Calculated properties

Q: What does DFT-r2SCAN give for Pd6GaBi [P4/mmm]?
A: The Im ε<sub>inter</sub> at ħω = 0.5 eV is 41, the Im ε<sub>inter</sub> at ħω = 0.75 eV is 38, the Im ε<sub>inter</sub> at ħω = 1 eV is 41, the Im ε<sub>inter</sub> at ħω = 1.25 eV is 54, the Im ε<sub>inter</sub> at ħω = 1.5 eV is 47 and the Im ε<sub>inter</sub> at ħω = 2 eV is 41.

Q: What does r2SCAN+rVV10 give for SnGeSe<sub>2</sub> [P2<sub>1</sub>/m]?
A: The Im ε<sub>inter</sub> at ħω = 0.5 eV is 5.9, the Im ε<sub>inter</sub> at ħω = 0.75 eV is 10, the Im ε<sub>inter</sub> at ħω = 1 eV is 16, the Im ε<sub>inter</sub> at ħω = 1.25 eV is 24, the Im ε<sub>inter</sub> at ħω = 1.5 eV is 31 and the Im ε<sub>inter</sub> at ħω = 2 eV is 42.

Q: What does DFT-r2SCAN give for VPt<sub>2</sub>Zn [P4/mmm]?
A: The Im ε<sub>inter</sub> at ħω = 0.5 eV is 53, the Im ε<sub>inter</sub> at ħω = 0.75 eV is 41, the Im ε<sub>inter</sub> at ħω = 1 eV is 49, the Im ε<sub>inter</sub> at ħω = 1.25 eV is 40, the Im ε<sub>inter</sub> at ħω = 1.5 eV is 33 and the Im ε<sub>inter</sub> at ħω = 2 eV is 25.

Q: What does DFT-r2SCAN give for BaAu4Sn4 [C2/m]?
A: The Im ε<sub>inter</sub> at ħω = 3 eV is 11 and the Im ε<sub>inter</sub> at ħω = 5 eV is 5.0.

Task: estimate the DFT-r2SCAN result for Ni<sub>3</sub>Cu<sub>3</sub>Zn<sub>2</sub>B [P-62m].
Answer: Im ε<sub>inter</sub> at ħω = 0.5 eV 56, Im ε<sub>inter</sub> at ħω = 0.75 eV 18, Im ε<sub>inter</sub> at ħω = 1 eV 15, Im ε<sub>inter</sub> at ħω = 1.25 eV 15, Im ε<sub>inter</sub> at ħω = 1.5 eV 18 and Im ε<sub>inter</sub> at ħω = 2 eV 26

Task: estimate the DFT-r2SCAN result for ScPd<sub>2</sub>Si<sub>2</sub> [I4/mmm].
Answer: Im ε<sub>inter</sub> at ħω = 0.5 eV 36, Im ε<sub>inter</sub> at ħω = 0.75 eV 31, Im ε<sub>inter</sub> at ħω = 1 eV 29, Im ε<sub>inter</sub> at ħω = 1.25 eV 22, Im ε<sub>inter</sub> at ħω = 1.5 eV 15 and Im ε<sub>inter</sub> at ħω = 2 eV 13

Q: What does DFT-r2SCAN give for La<sub>2</sub>Pt<sub>5</sub>B [I4mm]?
A: The Im ε<sub>inter</sub> at ħω = 0.5 eV is 27, the Im ε<sub>inter</sub> at ħω = 0.75 eV is 33, the Im ε<sub>inter</sub> at ħω = 1 eV is 28, the Im ε<sub>inter</sub> at ħω = 1.25 eV is 25, the Im ε<sub>inter</sub> at ħω = 1.5 eV is 26 and the Im ε<sub>inter</sub> at ħω = 2 eV is 20.

Task: estimate the DFT-r2SCAN result for NbPd<sub>6</sub>Sn [P4/mmm].
Answer: Im ε<sub>inter</sub> at ħω = 3 eV 18 and Im ε<sub>inter</sub> at ħω = 5 eV 6.9

Task: estimate the DFT-r2SCAN result for InGa<sub>3</sub>Al [C2/m].
Answer: Im ε<sub>inter</sub> at ħω = 3 eV 8.4 and Im ε<sub>inter</sub> at ħω = 5 eV 1.9

Q: What does DFT-r2SCAN give for Rb<sub>4</sub>NaCd<sub>3</sub>F<sub>12</sub> [Im-3m]?
A: The Im ε<sub>inter</sub> at ħω = 3 eV is 0.01 and the Im ε<sub>inter</sub> at ħω = 5 eV is 0.00.

Q: What does DFT-r2SCAN give for Nb<sub>2</sub>VSi<sub>2</sub> [P4/mbm]?
A: The Im ε<sub>inter</sub> at ħω = 0.5 eV is 70, the Im ε<sub>inter</sub> at ħω = 0.75 eV is 53, the Im ε<sub>inter</sub> at ħω = 1 eV is 45, the Im ε<sub>inter</sub> at ħω = 1.25 eV is 35, the Im ε<sub>inter</sub> at ħω = 1.5 eV is 30 and the Im ε<sub>inter</sub> at ħω = 2 eV is 21.

Q: What does DFT-r2SCAN give for Y<sub>4</sub>Mg [R-3m]?
A: The Im ε<sub>inter</sub> at ħω = 0.5 eV is 49, the Im ε<sub>inter</sub> at ħω = 0.75 eV is 33, the Im ε<sub>inter</sub> at ħω = 1 eV is 30, the Im ε<sub>inter</sub> at ħω = 1.25 eV is 29, the Im ε<sub>inter</sub> at ħω = 1.5 eV is 23 and the Im ε<sub>inter</sub> at ħω = 2 eV is 18.